Simulation summary

We ran PET-OMAD-S (machine-learned potential) on ε-titanium hydride and found that its volume of the conventional unit cell is 41.71 Å³, its number of atoms in the cell is 6 and its volume per atom is 6.951 Å³.

We ran HSE06 on GeSn₂ [#156] and found that its cell volume V is 372.9 Å³ and its number of formula units Z is 4.

We ran r2SCAN on Ni₂CuAu intermetallic [#119] and found that its volume of the conventional unit cell is 100.2 Å³ and its number of formula units Z is 2.

We ran PBEsol on K₃Ag₃BiP (potassium silver bismuth phosphide) [#160] and found that its unit cell volume (hexagonal axes) is 681.4 Å³ and its number of formula units Z is 3.

When zinc-blende magnesium selenide [#216] is calculated with PBEsol, the volume of the unit cell (Z = 4) is 209.1 Å³ and the volume per atom is 26.14 Å³.

We ran r2SCAN on NdB3O6 [C2/c] and found that its volume of the conventional unit cell (Z = 4) is 406.4 Å³.

We ran r²SCAN+rVV10 on InSnGaF₆ (indium tin gallium fluoride) [#143] and found that its volume of the conventional unit cell (Z = 1) is 137.4 Å³.

When Tl₂CuVSe₄ (thallium copper vanadium selenide) [#15] is calculated with r²SCAN+rVV10, the unit cell volume (32 atoms) is 833.0 Å³.

We ran LDA on Hg₄ZnSe₂Te₃ [#160] and found that its cell volume V (hexagonal axes, 30 atoms) is 925.5 Å³.

We ran r2SCAN on Y₂OS₂ [#14] and found that its unit cell volume is 386.3 Å³ and its number of atoms in the cell is 20.

When Zr7O11N2 [P1] is calculated with HSE06, the unit cell volume is 464.8 Å³ and the number of atoms in the cell is 40.

We ran vdW-DF2 on CaCu5-type LaCu₅ and found that its volume of the unit cell is 104.3 Å³, its number of formula units Z is 1 and its volume per atom is 17.39 Å³.

When Hf₃SnO₈ (hafnium tin oxide) [#215] is calculated with PBEsol, the unit cell volume is 131.8 Å³, the number of atoms in the cell is 12 and the volume per atom is 10.98 Å³.

When BaLa₂O₃ (barium lanthanum oxide) [#164] is calculated with MACE-MPA-0 (machine-learned potential), the volume of the unit cell is 109.4 Å³ and the number of atoms in the cell is 6.

When YInCl₄ (yttrium indium chloride) [#13] is calculated with r²SCAN+rVV10, the volume of the conventional unit cell is 361.0 Å³, the number of atoms in the cell is 12 and the volume per atom is 30.08 Å³.

We ran SevenNet-0 (machine-learned potential) on Co3Ni4Sn4 [P3m1] and found that its volume of the conventional unit cell (Z = 1) is 161.4 Å³.

We ran PBEsol on cubic niobium carbide and found that its cell volume is 88.13 Å³ and its number of atoms in the cell is 8.

We ran SevenNet-l3i5+D3(BJ) (machine-learned potential) on rhombohedral barium titanate and found that its unit cell volume (hexagonal axes) is 197.1 Å³ and its number of atoms in the cell is 15.

When Hg₄ScF₅ (mercury scandium fluoride) [#65] is calculated with rev-vdW-DF2, the cell volume (20 atoms) is 388.6 Å³ and the volume per atom is 19.43 Å³.

When ScGaN2 [P3m1] is calculated with SCAN, the volume of the unit cell is 51.76 Å³ and the number of formula units Z is 1.

When AlB₅N₆ [#189] is calculated with rVV10, the volume of the conventional unit cell (Z = 1) is 117.3 Å³.

We ran HSE06 on TiTa₂W₃ intermetallic [#10] and found that its cell volume V is 99.01 Å³, its number of atoms in the cell is 6 and its volume per atom is 16.50 Å³.

We ran r2SCAN on Ti₈CuRuRh₂ intermetallic [#139] and found that its cell volume V (24 atoms) is 364.0 Å³.

We ran PET-OMAD-S+D3(BJ) (machine-learned potential) on AgBiSCl₂ [#63] and found that its cell volume V (20 atoms) is 443.8 Å³.

When LiBaOH [#129] is calculated with MACE-MPA-0 (machine-learned potential), the unit-cell volume is 119.5 Å³ and the number of formula units Z is 2.

When MgPd3Cu2 [P-3m1] is calculated with r2SCAN, the unit-cell volume is 83.03 Å³ and the number of atoms in the cell is 6.

When Ba₂Au₃Zn intermetallic [#187] is calculated with PBE, the cell volume V is 174.3 Å³, the number of formula units Z is 1 and the volume per atom is 29.05 Å³.

When Rb2LiMnCl6 [I4/mmm] is calculated with r²SCAN+U+rVV10, the cell volume V is 482.8 Å³ and the number of formula units Z is 2.

We ran HSEsol on Ag₂Cu₇ intermetallic [#71] and found that its unit cell volume (18 atoms) is 229.8 Å³.

When CsRbO₂ (cesium rubidium oxide) [#59] is calculated with r2SCAN, the conventional cell volume is 582.7 Å³ and the number of atoms in the cell is 24.

We ran HSE06 on Hf₆TeS [#23] and found that its unit cell volume (32 atoms) is 658.2 Å³.

We ran MACE-MPA-0 (machine-learned potential) on YKSTe [#160] and found that its cell volume V (hexagonal axes) is 381.4 Å³ and its number of formula units Z is 3.